SOGGA11 predicts that HgPt5Pd2 in I4/mmm has a unit cell volume of 251.2 Å³ and a number of atoms in the cell of 16. DFT-r2SCAN predicts that Be3B2C in Pnma has a unit cell volume of 180.5 Å³ and a number of atoms in the cell of 24. SevenNet-0 (machine-learned potential) gives W₃Mo in Fm3̄m a unit cell volume of 258.4 Å³ and a number of formula units Z of 4. DFT-HSE06 gives Rb2BaO2 in P-3m1 a unit cell volume of 137.6 Å³, a number of formula units Z of 1 and a volume per atom of 27.52 Å³. HISS predicts that Sn₂AgNi₄Sb in I4/mmm has a unit cell volume (Z = 2) of 269.1 Å³ and a volume per atom of 16.82 Å³. DFT-r2SCAN gives Sr₆N₂BiSb in Fm3̄m a unit cell volume (Z = 4) of 1133 Å³. DFT-HSE06 gives ilmenite-type magnesium metastannate a unit cell volume (hexagonal axes) of 337.2 Å³ and a number of formula units Z of 6. PET-OMAD-S (machine-learned potential) gives Ag₂AsPN₄ in I4̄ a unit cell volume (Z = 2) of 189.5 Å³ and a volume per atom of 11.85 Å³.